DFT results

SevenNet-0 (machine-learned potential) gives W3CrFe8 (P3m1) a cell volume (Z = 1) of 144.2 Å³.
r2SCAN meta-GGA gives orthorhombic RhCoCuAl₃ (No. 38) a volume of the unit cell (Z = 2) of 150.2 Å³.
r2SCAN+U predicts that monoclinic Tl₅V₃O₁₂ (No. 15) has a unit-cell volume of 1366 Å³, a number of atoms in the cell of 80 and a volume per atom of 17.08 Å³.
r2SCAN meta-GGA predicts that tetragonal NbTc₂ (No. 139) has a volume of the conventional unit cell of 93.06 Å³, a number of atoms in the cell of 6 and a volume per atom of 15.51 Å³.
r2SCAN+D3(BJ) gives Sb4SeS (P-3m1) a conventional cell volume of 326.3 Å³ and a number of atoms in the cell of 12.
DFT (PBE) gives monoclinic ZnMnO₂ (No. 12) a unit-cell volume of 85.12 Å³ and a number of formula units Z of 2.
r2SCAN meta-GGA predicts that trigonal RbCaIrH₆ (No. 156) has a cell volume of 130.0 Å³, a number of formula units Z of 1 and a volume per atom of 14.44 Å³.
DFT (PBE) gives theta-Al2Cu (I4/mcm) a unit-cell volume (12 atoms) of 179.0 Å³.
HSEsol predicts that orthorhombic YNi₄Sn (No. 65) has a unit cell volume (12 atoms) of 174.7 Å³.
SevenNet-0 (machine-learned potential) predicts that cubic CdO (No. 225) has a unit cell volume of 109.5 Å³ and a number of formula units Z of 4.
DFT-LDA gives cubic Rh₂CuSi (No. 225) a volume of the conventional unit cell (16 atoms) of 193.5 Å³.
PET-OMat-S (machine-learned potential) predicts that hexagonal Pb₅HgS₆ (No. 187) has a conventional cell volume (Z = 1) of 383.9 Å³.
r2SCAN meta-GGA gives Ag3Po (Pmmn) a cell volume V (8 atoms) of 172.8 Å³.
r2SCAN meta-GGA predicts that tetragonal FeAg₆Al₂ (No. 139) has a unit-cell volume (18 atoms) of 284.0 Å³ and a volume per atom of 15.78 Å³.
DFT (PBEsol) predicts that triclinic KCdSbI₅Br (No. 1) has a unit cell volume (9 atoms) of 371.0 Å³.
r2SCAN meta-GGA gives tetragonal OsIrBeB₂ (No. 129) a cell volume (10 atoms) of 98.20 Å³ and a volume per atom of 9.820 Å³.